Computed values

CaFe2O4-type CaCo2O4
functional: r²SCAN
cell volume V: 260.1 Å³
number of atoms in the cell: 28
volume per atom: 9.290 Å³

delta3-MoN
functional: r2SCAN+rVV10
cell volume V: 159.7 Å³
number of atoms in the cell: 16

cubic Sc2O3 (Ia-3)
functional: r²SCAN
cell volume V: 951.2 Å³
number of formula units Z: 16

tetragonal Li2PbGeSe4 (I-4)
functional: PET-MAD-S 1.6 (machine-learned potential)
cell volume V (16 atoms): 446.4 Å³

rhombohedral Sr2AuAs (R-3m)
functional: GGA-PBEsol
cell volume V (hexagonal axes): 368.7 Å³
number of atoms in the cell: 12

YTiSi (P4/nmm)
functional: r²SCAN
cell volume V: 123.6 Å³
number of formula units Z: 2
volume per atom: 20.60 Å³

monoclinic Hg3Te2Se (Cc)
functional: r2SCAN+rVV10
cell volume V: 785.5 Å³
number of atoms in the cell: 24
volume per atom: 32.73 Å³

monoclinic K2PdHg2Cl8 (C2/m)
functional: LDA
remark: doubtful: it relaxed to a cell whose proportions differ from the given one's by over 8%
cell volume V: 583.1 Å³
number of formula units Z: 2

hexagonal BaSn3O4 (P-62c)
functional: r²SCAN
cell volume V (16 atoms): 312.2 Å³
volume per atom: 19.51 Å³

orthorhombic Ir4Si (Cmmm)
functional: r²SCAN
cell volume V (Z = 2): 146.0 Å³

trigonal SrNb2O6 (P-31m)
functional: HSE06
cell volume V (Z = 1): 129.4 Å³
volume per atom: 14.38 Å³

hexagonal Au (P63/mmc)
functional: r2SCAN+rVV10
cell volume V (44 atoms): 836.0 Å³

rhombohedral Li8ZrO6 (R-3)
functional: GGA-PBEsol
cell volume V (hexagonal axes): 397.8 Å³
number of atoms in the cell: 45

rhombohedral ordered Mg0.8Zn0.2S0.6Se0.4 (R3m)
functional: HSEsol
cell volume V (hexagonal axes, 30 atoms): 690.7 Å³

orthorhombic Hf2Sb3Te (Pnnm)
functional: r2SCAN+rVV10
cell volume V (24 atoms): 582.0 Å³
volume per atom: 24.25 Å³

triclinic ordered Hg0.2Zn0.4Cd0.4S0.2Te0.8 (P1)
functional: PET-OMat-S (machine-learned potential)
cell volume V: 312.6 Å³
number of atoms in the cell: 10
volume per atom: 31.26 Å³